Computed values

At the r2SCAN+rVV10 level, Hg3O2Cl2 (space group No. 2) shows a unit cell volume (Z = 1) of 144.9 Å³.
At the DFT (PBEsol) level, CrCuSe4 (space group No. 10) shows a unit cell volume (Z = 1) of 117.6 Å³.
According to DFT (PBEsol), K3Na6As2P (space group No. 71) has a unit cell volume (24 atoms) of 577.7 Å³.
According to r2SCAN meta-GGA, Zr2AuAg (space group No. 65) has a unit cell volume of 155.9 Å³ and a number of atoms in the cell of 8.
According to r2SCAN+rVV10, Cs2RaBr4 (space group I-42d) has a unit cell volume (Z = 4) of 1102 Å³.
According to r2SCAN meta-GGA, Ni2GeS4 (space group No. 227) has a unit cell volume (Z = 8) of 933.2 Å³.
According to DFT (PBE), Na2LiCuTe2 (space group No. 72) has a unit cell volume of 576.7 Å³ and a number of atoms in the cell of 24.
According to DFT (PBEsol), TiNbCo6 (space group No. 187) has a unit cell volume (8 atoms) of 90.36 Å³.
At the r2SCAN meta-GGA level, V3MnRu4 (space group No. 166) shows a unit cell volume (hexagonal axes) of 322.1 Å³ and a number of formula units Z of 3.
According to r2SCAN meta-GGA, RbZr4TaO2N4 (space group P-6m2) has a unit cell volume (Z = 1) of 152.4 Å³.
According to vdW-DF2, ZrCoGe (space group No. 129) has a unit cell volume of 101.5 Å³, a number of atoms in the cell of 6 and a volume per atom of 16.92 Å³.
At the r2SCAN meta-GGA level, Na5AlO4 (space group No. 11) shows a unit cell volume (Z = 2) of 247.0 Å³.